Computed values

[r2SCAN+rVV10] Co₂Al₉(101) (P2₁/c)/Cu₂HgSiSe₄(110) (Pmn2₁): d_min (film–substrate) = 2.34 Å, interfacial dipole energy = -0.13 eV
[r2SCAN+rVV10] InTe(111) (Fm-3m)/MgPSe₃(0001) (R-3): d_min (film–substrate) = 3.63 Å, interfacial dipole energy = 0.08 eV